DFT results

| crystal | symmetry | theory | result |
|---|---|---|---|
| orthorhombic IrSi | - | DFT (PBE) | volume of the conventional unit cell (Z = 4) 114.9 Å³; volume per atom 14.36 Å³ |
| Al2 Ga1 Pd1 Sr2 | P-6m2 | OFR2 | volume of the conventional unit cell 152.6 Å³; number of formula units Z 1 |
| Cd4SSeTe2 | P3m1 | DFT (PBEsol) | volume of the conventional unit cell (8 atoms) 241.1 Å³ |
| Au2GaAlO4 | P-3m1 | r2SCAN meta-GGA | volume of the conventional unit cell 92.72 Å³; number of formula units Z 1 |
| I2 In1 Li3 Te2 | R-3m | r2SCAN+rVV10 | volume of the conventional unit cell (hexagonal axes) 641.0 Å³; number of atoms in the cell 24 |
| Ba2GaSe3 | C2/m | r2SCAN meta-GGA | volume of the conventional unit cell 833.0 Å³; number of formula units Z 4 |
| Ta5V3N8 | Amm2 | DFT (PBEsol) | volume of the conventional unit cell (Z = 2) 311.4 Å³ |
| Cu1 Pd1 Ti6 | Pm-3 | EAM (force field) | volume of the conventional unit cell 136.7 Å³; number of formula units Z 1 |
| B5 Lu3 O12 | Pmna | HSE06 hybrid DFT | volume of the conventional unit cell 724.0 Å³; number of atoms in the cell 80 |
| Ag1 Cd1 Na1 S2 Se2 Si1 | P1 | DFT (PBEsol) | volume of the conventional unit cell 192.0 Å³; number of atoms in the cell 8; volume per atom 24.00 Å³ |
| Hf1 Re1 Si1 | P-62m | rev-vdW-DF2 | volume of the conventional unit cell 141.3 Å³; number of formula units Z 3 |
| Cu1 Ru3 | P-6m2 | DFT (PBEsol) | volume of the conventional unit cell 52.18 Å³; number of atoms in the cell 4; volume per atom 13.04 Å³ |